monoclinic Ni3CoTe8 (space group C2/m) by r2SCAN+rVV10 => conventional cell volume (Z = 2) 544.8 Å³
orthorhombic Zn2GaNO2 (space group Cmc21) by DFT (r2SCAN) => conventional cell volume 280.8 Å³, number of formula units Z 4
hexagonal Mg14MnIn (space group P-6m2) by DFT (r2SCAN) => conventional cell volume 350.6 Å³, number of formula units Z 1
tetragonal YbRu2SiP (space group I4mm) by DFT (r2SCAN) => conventional cell volume (10 atoms) 159.5 Å³, volume per atom 15.95 Å³
CdZnPbO4 (space group Imma) by DFT-PBEsol => conventional cell volume (Z = 4) 375.9 Å³
In5P2As2Sb (space group R3m) by DFT (LDA) => conventional cell volume (hexagonal axes) 830.2 Å³, number of atoms in the cell 30
RbTl2BO3 (space group P213) by r2SCAN+rVV10 => conventional cell volume 523.6 Å³, number of formula units Z 4
tetragonal BaAlGaSn2 (space group I-4m2) by DFT (r2SCAN) => conventional cell volume (10 atoms) 281.2 Å³
orthorhombic AgTaS3 (space group Pnma) by DFT (r2SCAN) => conventional cell volume 469.2 Å³, number of atoms in the cell 20, volume per atom 23.46 Å³
triclinic KCd4Ga5S12 (space group P1) by r2SCAN+rVV10 => conventional cell volume (Z = 1) 512.4 Å³
trigonal Mn5Co6Ga (space group P-3m1) by DFT (r2SCAN) => conventional cell volume 139.7 Å³, number of formula units Z 1
monoclinic Al2Hf2O7 (space group C2/m) by MACE-MPA-0 (machine-learned potential) => conventional cell volume 280.3 Å³, number of atoms in the cell 22
Mg3ScPS3 (space group P4/mmm) by hybrid DFT (HSE06) => conventional cell volume (Z = 1) 143.7 Å³
tetragonal LiCu8 (space group I4/mmm) by DFT (r2SCAN) => conventional cell volume 206.5 Å³, number of formula units Z 2, volume per atom 11.47 Å³
C4F12O5Sb2 (space group C2/c) by r2SCAN+D4 => conventional cell volume 1283 Å³, number of formula units Z 4
rhombohedral CdIn2SiO6 (space group R-3) by SevenNet-l3i5 (machine-learned potential) => conventional cell volume (hexagonal axes) 354.6 Å³, number of formula units Z 3